First-principles data

Compound  Space group  Functional  Result
Li₂BaSiSe₄  I4̄2m  r2SCAN+rVV10  Li root mean square displacement (1D RMSD) at 298 K 0.158 Å; Ba root mean square displacement (1D RMSD) at 298 K 0.105 Å; Si root mean square displacement (1D RMSD) at 298 K 0.096 Å; Se root mean square displacement (1D RMSD) at 298 K 0.110 Å
BaZnCl4  Pbcn  r2SCAN+rVV10  Ba root mean square displacement (1D RMSD) at 298 K 0.131 Å; Zn root mean square displacement (1D RMSD) at 298 K 0.139 Å; Cl root mean square displacement (1D RMSD) at 298 K 0.165 Å
RuB₂  Pmmn  r2SCAN  Ru root mean square displacement (1D RMSD) at 298 K 0.048 Å; B root mean square displacement (1D RMSD) at 298 K 0.061 Å
Eu₂BrClF₂  P4mm  r2SCAN  Eu root mean square displacement (1D RMSD) at 298 K 0.098 Å; Br root mean square displacement (1D RMSD) at 298 K 0.107 Å; Cl root mean square displacement (1D RMSD) at 298 K 0.119 Å; F root mean square displacement (1D RMSD) at 298 K 0.107 Å
NaFeMo2O8  C2/c  r2SCAN+U  Na root mean square displacement (1D RMSD) at 298 K 0.149 Å; Fe root mean square displacement (1D RMSD) at 298 K 0.094 Å; Mo root mean square displacement (1D RMSD) at 298 K 0.094 Å; O root mean square displacement (1D RMSD) at 298 K 0.130 Å
K₃BiSe₃  P2₁3  r2SCAN+rVV10  K root mean square displacement (1D RMSD) at 298 K 0.156 Å; Bi root mean square displacement (1D RMSD) at 298 K 0.141 Å; Se root mean square displacement (1D RMSD) at 298 K 0.146 Å
Li₃AmSb₂  P3̄m1  r2SCAN  Li root mean square displacement (1D RMSD) at 298 K 0.148 Å; Am root mean square displacement (1D RMSD) at 298 K 0.093 Å; Sb root mean square displacement (1D RMSD) at 298 K 0.099 Å
Pb2MoO5  C2/m  r2SCAN  Pb root mean square displacement (1D RMSD) at 298 K 0.122 Å; Mo root mean square displacement (1D RMSD) at 298 K 0.112 Å; O root mean square displacement (1D RMSD) at 298 K 0.160 Å
double perovskite La₂MgIrO₆  -  r2SCAN  La root mean square displacement (1D RMSD) at 298 K 0.075 Å; Mg root mean square displacement (1D RMSD) at 298 K 0.068 Å; Ir root mean square displacement (1D RMSD) at 298 K 0.053 Å; O root mean square displacement (1D RMSD) at 298 K 0.085 Å
Bi₂SiO₅  C2/c  r2SCAN  Bi root mean square displacement (1D RMSD) at 298 K 0.099 Å; Si root mean square displacement (1D RMSD) at 298 K 0.088 Å; O root mean square displacement (1D RMSD) at 298 K 0.126 Å
PtSnSe  P213  r2SCAN  Pt root mean square displacement (1D RMSD) at 298 K 0.065 Å; Sn root mean square displacement (1D RMSD) at 298 K 0.072 Å; Se root mean square displacement (1D RMSD) at 298 K 0.070 Å